First-principles data

Formula; Symmetry; System; Theory; Remark; Result; lab value
sodium platinum hydride Na2PtH6; Fm-3m, No. 225; platinum interstitial (Pt_i); DD-RSH-CAM; -; "acceptor ionization energy (-1/0) 5.31 eV; (-1/0) CTL below the CBM 0.74 eV; (-2/-1) CTL above the VBM 5.77 eV; (-2/-1) CTL below the CBM 0.29 eV"; -
Na2BeSiO4; P21/c, No. 14; oxygen interstitial (O_i); r2SCAN with HSE06 band edges; -; "(0/+1) CTL above the VBM 1.06 eV; donor ionization energy (0/+1) 5.46 eV; acceptor ionization energy (-1/0) 3.69 eV; (-1/0) CTL below the CBM 2.83 eV; (-2/-1) CTL above the VBM 4.45 eV; (-2/-1) CTL below the CBM 2.07 eV"; -
copper aluminum sulfide CuAlS2; P-4m2, No. 115; aluminum interstitial (Al_i); r2SCAN with HSE06 band edges; -; "acceptor ionization energy (-1/0) 2.56 eV; (-1/0) CTL below the CBM 0.20 eV"; -
CuPt-type InGaP2; -; magnesium on the indium site (Mg_In); r2SCAN with HSE06 band edges; -; "acceptor ionization energy (-1/0) 0.04 eV; (-1/0) CTL below the CBM 1.45 eV"; -
Ge-I; -; gallium on a lattice site (Ga_Ge); DD-RSH-CAM; -; "acceptor ionization energy (-1/0) 0.01 eV; (-1/0) CTL below the CBM 0.68 eV"; Ge (diamond, Fd-3m): defect level above the valence band 0.0108 eV (for Ga, acceptor), defect level above the valence band 0.011 eV (for Ga, acceptor)
magnesium mercury cadmium telluride MgHg2CdTe4; I-42m, No. 121; mercury vacancy (V_Hg); DFT-HSE06; -; "(0/+2) CTL above the VBM 0.12 eV; (0/+2) CTL below the CBM 0.99 eV; (-2/0) CTL above the VBM 0.53 eV; (-2/0) CTL below the CBM 0.58 eV"; -
indium gallium nitride InGa3N4; P-43m, No. 215; nitrogen vacancy (V_N); r2SCAN with HSE06 band edges; -; "(+2/+3) CTL above the VBM 0.15 eV; (+2/+3) CTL below the CBM 1.99 eV; (+1/+2) CTL above the VBM 0.29 eV; (+1/+2) CTL below the CBM 1.85 eV; (0/+1) CTL above the VBM 2.13 eV; donor ionization energy (0/+1) 0.02 eV"; -
AgBi2InS5; Cmc21; Dy on Bi's site, site 4a at 0 0.35 0.28; r2SCAN with HSE06 band edges; "further charges may be stable; 4f levels left out"; "(-2/0) CTL above the VBM 1.67 eV; (-2/0) CTL below the CBM 0.20 eV"; -
barium zinc fluoride Ba2ZnF6; I4/mmm, No. 139; barium vacancy (V_Ba); r2SCAN with HSE06 band edges; further charges may be stable; "(-2/-1) CTL above the VBM 1.93 eV; (-2/-1) CTL below the CBM 5.41 eV"; -
C8H8O2; P21/c; C vacancy; DFT-HSE06; -; "(0/+1) CTL above the VBM 0.07 eV; donor ionization energy (0/+1) 3.62 eV"; -
Zn2P2S6; C2/m; P vacancy; r2SCAN+rVV10 with HSE06 band edges; -; "(0/+1) CTL above the VBM 1.73 eV; donor ionization energy (0/+1) 1.45 eV; acceptor ionization energy (-1/0) 1.93 eV; (-1/0) CTL below the CBM 1.25 eV; (-3/-1) CTL above the VBM 1.99 eV; (-3/-1) CTL below the CBM 1.19 eV"; -
potassium zinc arsenide K4ZnAs2; R-3m, No. 166; potassium interstitial (K_i); r2SCAN+rVV10 with HSE06 band edges; -; "(0/+1) CTL above the VBM 1.37 eV; donor ionization energy (0/+1) 0.06 eV"; -